Simulation summary

| formula | space group | observed | functional | result |
|---|---|---|---|---|
| Mg3Zr4N7 | I4/mmm | - | r2SCAN+rVV10 | computed energy band gap 0.0 eV |
| SnGe2S6 | C2/c | - | r2SCAN+rVV10 | number of electrons in occupied 5s states per Sn atom 1.2; tin 5s band centre (filled states only, valence band top at zero) -8.12 eV; number of electrons in occupied 5p states per Sn atom 1.9; number of electrons in occupied 4s states per Ge atom 1.2; germanium 4s band centre (filled states only, valence band top at zero) -9.99 eV; number of electrons in occupied 4p states per Ge atom 2.2 |
| KTaO3 | Pm-3m | bulk modulus = 230 GPa | DFT (r2SCAN) | slope of E_g versus pressure 12.5 meV/GPa; computed change in band gap per unit volumetric strain -2.62 eV; computed rate of change of the minimum vertical gap with the natural logarithm of volume -2.19 eV; bulk modulus 209 GPa |
| SrBiCuSe3 | P2_1/m, no. 11 | - | r2SCAN+rVV10 shifted to the HSE06 gap | computed onset–gap separation (E_onset − E_gap) 0.66 eV; photon energy at which the direct absorption coefficient reaches 10 μm⁻¹ 2.82 eV; direct optical absorption coefficient α at λ = 589 nm 0.58 per μm; maximum theoretical PV efficiency for a 0.5-micrometer-thick absorber (direct absorption only) 15.4 % |